Simulation summary

- MnFe (P-6m2, No. 187): r2SCAN unit-cell volume 20.24 Å³, number of atoms in the cell 2
- cubic spinel zinc gallate: PBEsol unit-cell volume 580.0 Å³, number of formula units Z 8
- Sr2MnWO6 (P21/c, No. 14): r²SCAN+U unit-cell volume (Z = 2) 259.4 Å³, volume per atom 12.97 Å³
- NaTmZrSe4 (P2/c, No. 13): r²SCAN+rVV10 unit-cell volume (14 atoms) 367.4 Å³
- Rh3Ge (I4/mcm, No. 140): r2SCAN unit-cell volume 222.4 Å³, number of formula units Z 4, volume per atom 13.90 Å³
- Cs2RbBr3 (P-3m1, No. 164): LDA unit-cell volume 245.5 Å³, number of formula units Z 1, volume per atom 40.92 Å³
- La2RhSi (Amm2, No. 38): r2SCAN unit-cell volume 200.8 Å³, number of atoms in the cell 8
- ScTa3 (P63/mmc, No. 194): CHGNet 0.3.0 (machine-learned potential) unit-cell volume (8 atoms) 156.3 Å³
- VSiCSn (Pmm2, No. 25): PBE (remark: not the ground state) unit-cell volume 67.63 Å³, number of atoms in the cell 4
- magnesium cyanamide (Pnma, No. 62): r2SCAN unit-cell volume 168.1 Å³, number of atoms in the cell 16
- SnHf3O8 (Immm, No. 71): SevenNet-0 (machine-learned potential) unit-cell volume (24 atoms) 305.1 Å³, volume per atom 12.71 Å³
- potassium lanthanum hexacyanoferrate(II) (P-31c, No. 163): r2SCAN unit-cell volume (Z = 2) 547.5 Å³
- GeSi3 (I-42d): Tersoff (force field) unit-cell volume 330.3 Å³, number of formula units Z 4, volume per atom 20.64 Å³
- MgCdCl2 (P63/mmc): vdW-DF-C09 unit-cell volume 200.0 Å³, number of formula units Z 2
- Pd2PtAl2 (C2, No. 5): r2SCAN unit-cell volume (20 atoms) 304.6 Å³
- CdLa2PbO6 (R3, No. 146): PBEsol unit-cell volume (hexagonal axes, 30 atoms) 455.6 Å³
- Zr3N2 (R-3m, No. 166): PET-MAD-S 1.6 (machine-learned potential) unit-cell volume (hexagonal axes, 15 atoms) 224.8 Å³, volume per atom 14.99 Å³
- V4Cr4Mo (Cm, No. 8): PBEsol unit-cell volume (Z = 2) 221.9 Å³
- Cr2FeN (P63/mmc, No. 194): TM unit-cell volume (Z = 2) 76.16 Å³, volume per atom 9.520 Å³
- Pd2Si3 (P63/mmc): r2SCAN unit-cell volume 157.4 Å³, number of atoms in the cell 10
- D03 Fe3Co (Fm-3m, No. 225): r2SCAN unit-cell volume (16 atoms) 182.9 Å³
- CdGaPS (R3m, No. 160): r²SCAN+rVV10 unit-cell volume (hexagonal axes, 12 atoms) 267.0 Å³
- MgAg2Sn (P4/mmm, No. 123): r2SCAN unit-cell volume 78.84 Å³, number of formula units Z 1, volume per atom 19.71 Å³
- GaAl2PBi2 (P3m1, No. 156): PBEsol unit-cell volume (6 atoms) 167.1 Å³, volume per atom 27.84 Å³
- Al6InN7 (R-3m, No. 166): PET-OMat-S (machine-learned potential) unit-cell volume (hexagonal axes) 380.0 Å³, number of formula units Z 3
- germanium diphosphide (Pa-3, No. 205): r2SCAN unit-cell volume (12 atoms) 212.5 Å³, volume per atom 17.71 Å³
- Zr4CN3 (P-3m1, No. 164): r²SCAN-L unit-cell volume (8 atoms) 98.88 Å³
- C7H10N2O2 (P-1): rVV10 (remark: doubtful: two programs disagree under rVV10) unit-cell volume (Z = 2) 346.4 Å³
- LaAu (Pnma): PBE unit-cell volume 223.6 Å³, number of formula units Z 4
- Mg5Zr3 (I4/mmm, No. 139): SOGGA11 unit-cell volume (Z = 2) 371.7 Å³
- Mn2Ge (P63/mmc, No. 194): r2SCAN unit-cell volume (Z = 2) 86.52 Å³
- zirconium ditelluride (R-3m, No. 166): r²SCAN+rVV10 unit-cell volume (hexagonal axes) 288.7 Å³, number of formula units Z 3